Calculated properties

r²SCAN predicts that tetragonal YSc2Ga2 [P4/mbm, No. 127] has a R(450 nm) of 45 %, a R(550 nm) of 49 %, a R(633 nm) of 55 % and a R(650 nm) of 56 %.
r²SCAN predicts that Mg5Pd4Cu [P4/mmm] has a R(450 nm) of 56 %, a R(550 nm) of 68 %, a R(633 nm) of 75 % and a R(650 nm) of 76 %.
r²SCAN predicts that tetragonal V2RhPd [P4/mmm, No. 123] has a R(450 nm) of 61 %, a R(550 nm) of 61 %, a R(633 nm) of 66 % and a R(650 nm) of 66 %.
r²SCAN predicts that MgIr2Si2 [I4/mmm] has a R(450 nm) of 47 %, a R(550 nm) of 50 %, a R(633 nm) of 47 % and a R(650 nm) of 47 %.
r²SCAN gives monoclinic Ca4PtZn [C2/c, No. 15] a R(450 nm) of 61 %, a R(550 nm) of 71 %, a R(633 nm) of 71 % and a R(650 nm) of 71 %.
r²SCAN predicts that MgRhIn3 [Cmcm] has a R(450 nm) of 63 %, a R(550 nm) of 64 %, a R(633 nm) of 67 % and a R(650 nm) of 68 %.
r²SCAN gives La3Rh2Zn4 [C2/m] a R(450 nm) of 53 %, a R(550 nm) of 52 %, a R(633 nm) of 54 % and a R(650 nm) of 56 %.
r²SCAN predicts that orthorhombic Cu2Si [Cmmm, No. 65] has a R(450 nm) of 55 %, a R(550 nm) of 62 %, a R(633 nm) of 69 % and a R(650 nm) of 70 %.
r²SCAN predicts that orthorhombic ruthenia [Pbcn, No. 60] has a R(450 nm) of 25 %, a R(550 nm) of 31 %, a R(633 nm) of 51 % and a R(650 nm) of 54 %.
r²SCAN gives cubic SrPdSi [P213, No. 198] a R(450 nm) of 51 %, a R(550 nm) of 51 %, a R(633 nm) of 52 % and a R(650 nm) of 51 %.
r²SCAN predicts that Heusler Ni2MnGe [Fm-3m] has a R(450 nm) of 37 %, a R(550 nm) of 48 %, a R(633 nm) of 42 % and a R(650 nm) of 40 %.
r²SCAN+rVV10 predicts that tetragonal Ba2RuRhSi2 [P-4m2, No. 115] has a R(450 nm) of 42 %, a R(550 nm) of 30 %, a R(633 nm) of 34 % and a R(650 nm) of 38 %.